Ga2AuAgBa [Imm2] by DFT-LDA => cell volume 218.9 Å³, number of formula units Z 2, volume per atom 21.89 Å³
YLuO3 [P63/mmc] by PET-MAD-S 1.6 (machine-learned potential) => volume of the conventional unit cell (Z = 2) 145.7 Å³
C4H2CuN2O2 [C2/c] by r2SCAN+rVV10 => unit-cell volume (88 atoms) 921.4 Å³
Ca3Cu2O5 [Immm] by r2SCAN meta-GGA => unit cell volume (Z = 2) 241.8 Å³
MgCd4S5 [I-4] by DFT (PBEsol) => unit cell volume (20 atoms) 484.7 Å³
Cu5Au [P-62m] by DFT (PBEsol) => unit cell volume 74.23 Å³, number of atoms in the cell 6
Zn2PdBa3 [Pnma] by r2SCAN meta-GGA => cell volume (24 atoms) 851.5 Å³
Ni3Zn2PtCu9 [Cm] by DFT (PBEsol) => cell volume V (30 atoms) 348.9 Å³
InLiO [P4/mmm] by WC => unit-cell volume 40.11 Å³, number of formula units Z 1, volume per atom 13.37 Å³
hcp Fe by EAM (force field) => unit cell volume (2 atoms) 24.66 Å³, volume per atom 12.33 Å³
hcp Ru [P6_3/mmc] by GFN1-xTB (tight binding) => volume of the conventional unit cell (2 atoms) 28.11 Å³, volume per atom 14.05 Å³
NbCrO5 [C2] by r2SCAN+U+rVV10 => unit cell volume (84 atoms) 1037 Å³
Al5Ga2As7 [R3m] by DFT (PBEsol) => unit cell volume (hexagonal axes, Z = 3) 957.3 Å³
CuPtPTe2 [Cmc2_1] by MACE-MPA-0 (machine-learned potential) => unit cell volume 439.5 Å³, number of atoms in the cell 20, volume per atom 21.98 Å³
Ga2S3 [Cmc2_1] by r2SCAN meta-GGA => volume of the conventional unit cell 415.6 Å³, number of atoms in the cell 20
GeIn2Te4 [R3m] by r2SCAN+rVV10 => conventional cell volume (hexagonal axes) 628.2 Å³, number of atoms in the cell 21